Calculated properties

BaBiSb (space group P3m1)
functional: r2SCAN+rVV10
states at Fermi level with spin-orbit coupling: 0.18 per eV per atom

Zr3IrPd (space group Cmcm)
functional: r²SCAN
states at Fermi level with spin-orbit coupling: 0.86 per eV per atom

CaAuSi (space group P-6m2)
functional: r²SCAN
states at Fermi level with spin-orbit coupling: 0.37 per eV per atom

Ba3Pt2 (space group R-3m)
functional: r2SCAN+rVV10
states at Fermi level with spin-orbit coupling: 0.36 per eV per atom